DFT results

Compound; Symmetry; Case; Theory; Result; measured
rubidium gold phosphide (RbAuP); P4/nmm; -; r²SCAN+rVV10; cell volume per atom 32.0 A^3/atom; -
CuBS2; I-42d; -; r²SCAN+rVV10; magnetic moment per atom 0.00 μ_B/atom; -
Mg-Zr-Rh-Tl compound MgZrRhTl; F-43m; -; r²SCAN+rVV10; enthalpy of formation -0.32 eV atom⁻¹; -
ordered NaTaTe0.5S1.5; P3m1; temperature: 300; Boltzmann equation in PET-MAD, on a structure that the potential relaxed and DFT didn't; "coherence fraction κ_C/κ_L at 300 K (MLIP, BTE) 1 %; fraction of the scattering of heat-carrying phonons arising from four-phonon (4ph) processes at 300 K in a Boltzmann transport calculation with a machine learning interatomic potential (MLIP) 9 %; cutoff MFP giving half of the total lattice thermal conductivity at 300 K by the BTE with a machine-learned force field 36.7 nm"; -
cubic perovskite PbRbCl3; Pm-3m; -; DFT-HSE06; cell volume per atom 36.7 A^3/atom; -
CeCl2F6; P-1; -; r²SCAN+rVV10; "density ρ 3.84 g/cc; energy relative to competing phases 113 meV/atom; cohesive energy per atom 3.72 eV atom⁻¹"; -
beryllium manganese chloride (BeMnCl4); I-4; -; r²SCAN+U+rVV10; enthalpy of formation -1.58 eV atom⁻¹; -
Cd3AsI3; Amm2; -; r²SCAN+rVV10; theoretical min. direct gap 1.29 eV; -
vanadium oxide (VO); Pmmn; -; r²SCAN+U+rVV10; "density ρ 5.61 g/cc; energy relative to competing phases -32 meV/atom"; VO (rock-salt, Fm-3m): density 5.758 g/cm³ (287 K)
Lu; P63/mmc; -; DFT-PBEsol; "D(E) averaged from about 0.2 eV below to about 0.2 eV above E_F 1.583 states/eV per atom; average v_F 3.317 10⁵ m/s; free-carrier plasma energy averaged over all directions 4.391 eV; in-plane Drude plasma frequency 3.721 eV; unscreened plasma frequency along c 5.490 eV; orientation-averaged ρλ product 9.456 10⁻¹⁶ Ω m²"; -
anatase TiO2; -; -; GFN1-xTB (tight binding); theoretical E_gap 1.72 eV; band gap 3.2 eV (anatase)
chalcopyrite ZnGeAs2; I-42d; -; DFT-PBEsol; "elastic constant C33 104.5 GPa; elastic constant C44 52.10 GPa; Poisson's ratio (Hill) 0.256; polycrystalline longitudinal sound velocity 4.780 km/s; transverse elastic wave velocity in the polycrystal 2.739 km/s; θ_D^el 321.2 K"; transverse speed of sound 2.73 km/s, Debye temperature 263 K (from elastic constants)